DFT results

Compound & Symmetry & Functional & Result \\
\hline
Rb2KPuF6 & C2/m & DFT (r2SCAN) & nearest neighbours (Pu–F) 2.27 Å; nearest neighbours (K–F) 2.59 Å; nearest neighbours (Rb–F) 2.78 Å \\
Sc7Au3N2 & Cmmm & DFT (r2SCAN) & nearest neighbours (Sc–N) 2.15 Å; nearest neighbours (Sc–Au) 2.98 Å \\
Li$_{2}$TeBr$_{6}$ & P-31m & r²SCAN+rVV10 & nearest neighbours (Li–Br) 2.72 Å; nearest neighbours (Te–Br) 2.72 Å \\
La$_{3}$Co$_{4}$Al$_{4}$ & I-43m & DFT (r2SCAN) & nearest neighbours (Co–Al) 2.40 Å; nearest neighbours (La–Al) 3.10 Å \\
Ti$_{3}$Mo$_{2}$Ir & Cmmm & DFT (r2SCAN) & nearest neighbours (Ti–Ir) 2.69 Å; nearest neighbours (Ti–Mo) 2.70 Å \\
Sr$_{6}$Au$_{5}$P & Immm & DFT (r2SCAN) & nearest neighbours (Sr–P) 3.21 Å; nearest neighbours (Sr–Au) 3.23 Å \\
Y2Rh9B6 & P6/mmm & DFT (r2SCAN) & nearest neighbours (Rh–B) 2.13 Å; nearest neighbours (Y–Rh) 3.00 Å \\
C13H10BrF3N2O2 & P-1 & r²SCAN+rVV10 & nearest neighbours (C–Br) 1.89 Å \\
IrSbBr6 & C2 & r²SCAN+rVV10 & nearest neighbours (Ir–Br) 2.50 Å; nearest neighbours (Sb–Br) 2.79 Å \\
EuAu$_{2}$Al$_{2}$ & P4/nmm & DFT (r2SCAN) & nearest neighbours (Au–Al) 2.53 Å; nearest neighbours (Eu–Au) 3.38 Å \\
Cr$_{2}$Co$_{3}$Ir$_{3}$ & P-6m2 & DFT (r2SCAN) & nearest neighbours (Co–Ir) 2.58 Å; nearest neighbours (Cr–Co) 2.59 Å; nearest neighbours (Cr–Ir) 2.60 Å \\
Cs$_{2}$LiAgCl$_{4}$ & P4mm & r²SCAN+rVV10 & nearest neighbours (Li–Cl) 2.32 Å; nearest neighbours (Ag–Cl) 2.50 Å; nearest neighbours (Cs–Cl) 3.37 Å \\